First-principles data

According to DFT (r2SCAN), Ca3Ag2Al in P4/mmm has a unit cell volume of 151.5 Å³, a number of atoms in the cell of 6 and a volume per atom of 25.26 Å³.

At the hybrid DFT (HSE06) level, Cs2YAgBr6 in Fm-3m shows a cell volume (40 atoms) of 1454 Å³.

At the SevenNet-l3i5 (machine-learned potential) level, Cu6AlSn in Pmm2 shows a unit cell volume (Z = 1) of 107.1 Å³.

According to SCAN, Al4As2PSb in Pm has a volume of the unit cell of 189.7 Å³ and a number of formula units Z of 1.

At the DFT (r2SCAN) level, HfZr2TiPt4 in Pm shows a unit cell volume (8 atoms) of 146.6 Å³.

At the DFT (r2SCAN) level, Hf2AuSb3 in P-4m2 shows a unit cell volume of 136.0 Å³ and a number of atoms in the cell of 6.

At the rev-vdW-DF2 level, hafnium germanate (HfGeO4) in P-4m2 shows a volume of the unit cell of 63.63 Å³ and a number of atoms in the cell of 6.

According to r2SCAN+D3(BJ), Bi2OS2 in P4/nmm has a unit cell volume of 216.6 Å³, a number of formula units Z of 2 and a volume per atom of 21.66 Å³.

According to r2SCAN+D3(BJ)-ATM, Pd3Ag in Pm-3m has a unit cell volume (Z = 1) of 61.12 Å³.

At the PET-MAD-S 1.6+D3(BJ) (machine-learned potential) level, B2 rubidium bromide shows a cell volume (Z = 1) of 68.48 Å³ and a volume per atom of 34.24 Å³.

At the DFT-PBE level, fluorite cadmium difluoride in Fm-3m shows a cell volume (Z = 4) of 164.7 Å³.

According to PBE+D4, sodium indate (NaInO2) in R-3m has a unit cell volume (hexagonal axes, Z = 3) of 189.1 Å³.